DFT results

## Hf₁₅PbGe₁₆ [Cm]
DFT-r2SCAN results
unit cell volume (Z = 2): 1192 Å³

## MoNi₃B₄ [P6₃/m]
DFT-PBE results
volume of the unit cell (16 atoms): 140.3 Å³
volume per atom: 8.770 Å³

## MoBe₃ [R3̄m]
DFT-r2SCAN results
cell volume (hexagonal axes, Z = 9): 346.3 Å³
volume per atom: 9.620 Å³

## Sc3GaO6 [R3]
DFT-PBEsol results
volume of the unit cell (hexagonal axes, 30 atoms): 353.6 Å³

## Zr2NbMoCl2 [P4mm]
vdW-DF3-opt2 results
unit cell volume (Z = 1): 117.2 Å³

## CaCu₂Te₂ [P3̄m1]
r2SCAN+rVV10 results
volume of the conventional unit cell (Z = 1): 117.0 Å³

## B20 RuSi
DFT (LDA) results
cell volume V (8 atoms): 101.4 Å³

## Sr₂AgPdNi₂Au₆ [C2]
DFT-r2SCAN results
conventional cell volume (Z = 2): 468.8 Å³